Calculated properties

compound & symmetry & theory & remark & result \\
\hline
Se3Sn & No. 129 & DFT (PBEsol) & doubtful: it relaxed to a cell whose proportions differ from the given one's by over 8% & cell volume V (8 atoms) 194.5 Å³; volume per atom 24.31 Å³ \\
orthorhombic O3SnSr & No. 62 & DFT (PBEsol) & - & cell volume 264.2 Å³; number of atoms in the cell 20 \\
rock-salt LaSe & - & TPSS & - & unit cell volume 226.4 Å³; number of formula units Z 4 \\
Gd2CuTiO6 & P-1 & r²SCAN+U & - & unit cell volume (20 atoms) 232.6 Å³ \\
Co2N2Sr & No. 140 & WC & - & unit cell volume (Z = 4) 291.3 Å³; volume per atom 14.56 Å³ \\
Pb3S4Sn & No. 166 & DFT (PBEsol) & - & cell volume (hexagonal axes) 604.2 Å³; number of formula units Z 3 \\
Al5Ni & No. 65 & DFT (PBE) & - & conventional cell volume 179.8 Å³; number of formula units Z 2 \\
Cu2SbTi & No. 123 & DFT (r2SCAN) & - & conventional cell volume 61.23 Å³; number of atoms in the cell 4 \\
As5Ga6P & No. 156 & GFN1-xTB (tight binding) & - & conventional cell volume (12 atoms) 285.5 Å³ \\
BaCsF12K2LiMg3 & No. 63 & r²SCAN+rVV10 & - & volume of the unit cell (80 atoms) 1078 Å³ \\
Ni2PdTa & No. 139 & DFT (r2SCAN) & - & conventional cell volume (Z = 2) 105.0 Å³ \\
Mg3Lu4Co2 & P2/m & DFT (r2SCAN) & - & unit cell volume 200.3 Å³; number of atoms in the cell 9 \\
P2TaTc4 & No. 136 & DFT (r2SCAN) & - & unit cell volume (14 atoms) 200.9 Å³ \\
SiGe & Iba2 & Tersoff (force field) & - & volume of the conventional unit cell 313.6 Å³; number of formula units Z 8 \\
Ge2MgPtY & No. 119 & DFT (PBEsol) & - & unit cell volume (Z = 2) 183.3 Å³ \\
Br2CaCsI & No. 51 & r²SCAN+D4 & - & conventional cell volume 399.7 Å³; number of atoms in the cell 10 \\